Computed values

* Ti4Co2AlGa5 (I4mm, #107): HSE06 hybrid DFT (remark: doubtful) unit cell volume 347.9 Å³, number of atoms in the cell 24